Simulation summary

Sn₀.₆In₀.₄O₁.₈ glass by r²SCAN+rVV10 (remark: a learned potential made the glass) -> vibrational entropy at 300 K 2.49 k_B per atom, zero-point energy 65.8 meV/atom
amorphous C85Si15 at 2.106 g/cm³ by r²SCAN+rVV10 (remark: a learned potential made the glass) -> vibrational entropy at 300 K 0.995 k_B per atom, zero-point energy 141 meV/atom
Al₀.₆₅Ti₀.₁₉Sr₀.₁₆O₁.₅₁₅ glass by r²SCAN+rVV10 (remark: a learned potential made the glass) -> vibrational entropy at 300 K 1.94 k_B per atom, zero-point energy 82.4 meV/atom
non-crystalline W₀.₅₇Mo₀.₁₂B₀.₃₁ by r2SCAN (remark: a learned potential made the glass) -> vibrational entropy at 300 K 3.30 k_B per atom, zero-point energy 50.4 meV/atom